With r2SCAN, we obtain for TiNb<sub>3</sub>C<sub>4</sub> (Cmmm, No. 65) an interband ε2 (0.5 eV) of 25, an interband ε2 (0.75 eV) of 15, an interband ε2 (1 eV) of 8.4, an interband ε2 (1.25 eV) of 7.4, an interband ε2 (1.5 eV) of 8.1 and an interband ε2 (2 eV) of 9.7.

With r2SCAN, we obtain for ZrMnIr<sub>2</sub> (P4/mmm, No. 123) an interband ε2 (0.5 eV) of 25, an interband ε2 (0.75 eV) of 24, an interband ε2 (1 eV) of 25, an interband ε2 (1.25 eV) of 23, an interband ε2 (1.5 eV) of 22 and an interband ε2 (2 eV) of 25.

Calculations on Mg<sub>6</sub>Ag<sub>10</sub>Ga (P-31m, No. 162) with r2SCAN yield an interband ε2 (0.5 eV) of 125, an interband ε2 (0.75 eV) of 54, an interband ε2 (1 eV) of 27, an interband ε2 (1.25 eV) of 16, an interband ε2 (1.5 eV) of 12 and an interband ε2 (2 eV) of 12.

With r2SCAN, we obtain for LaMgIrIn<sub>3</sub> (Pmma, No. 51) an interband ε2 (0.5 eV) of 22, an interband ε2 (0.75 eV) of 16, an interband ε2 (1 eV) of 16, an interband ε2 (1.25 eV) of 28, an interband ε2 (1.5 eV) of 31 and an interband ε2 (2 eV) of 27.